K2GeF6 (space group P-3m1), Ga on Ge's site by r2SCAN with HSE06 band edges (remark: further charges may be stable) → zero phonon line (electron capture at charge 0) 5.28 eV, relaxation energy (electron capture at charge 0) 2.79 eV, mean phonon energy (electron capture at charge 0) 53 meV, lower bound on the Huang Rhys factor (electron capture at charge 0) 52.9, classical barrier to nonradiative capture (electron capture at charge 0) 0.56 eV, emission peak if radiative (electron capture at charge 0) 2.50 eV